Task: estimate the r2SCAN+rVV10 result for Na5InS4 (space group P2_1/m, No. 11).
Answer: total spin moment 0.00 μB/formula unit

Task: estimate the r2SCAN meta-GGA result for Sc2Fe2In (space group C2/m, No. 12).
Answer: magnetic moment 0.00 μB per formula unit

Task: estimate the r2SCAN meta-GGA result for Zr2WNi9 (space group P-4m2, No. 115).
Answer: total spin moment per formula unit 3.0 μB

Q: What does r2SCAN meta-GGA give for K2TaWO6 (space group I4/mmm, No. 139)?
A: The magnetic moment is 0.00 μB per formula unit.